DFT results

We ran MACE-MPA-0 (machine-learned potential) on cubic Cu4As6N12O (I-43m) and found that its formation enthalpy is 0.47 eV per atom.
We ran HSE06 on monoclinic Y2Ag2Te3Se (Cm) and found that its high-frequency dielectric constant is 8.75, its refractive index n is 2.96, its birefringence magnitude is 0.130, its optical reflectivity at photon energies below Eg is 0.245 and its optical polarizability is 38.5 Å³ per formula unit.